Simulation summary

Q: What does r2SCAN meta-GGA give for LaScGeO₅ in C2/c?
A: The V_zz(La) is 26.6 ×10²¹ V/m², the (V_xx − V_yy)/V_zz at the La site is 0.59, the magnitude of e²qQ/h at the La site is 133 MHz, the position of the highest-frequency peak in the lanthanum NQR spectrum is 27.4 MHz, the V_zz(Sc) is -8.52 ×10²¹ V/m² and the (V_xx − V_yy)/V_zz at the Sc site is 0.10.

Task: estimate the r2SCAN with HSE06's shift result for amorphous Ge₂₈.₈Al₅.₅O₆₅.₈ (remark: a learned potential made the glass).
Answer: calculated band gap energy by the Tauc method 4.58 eV and n(633 nm) 1.643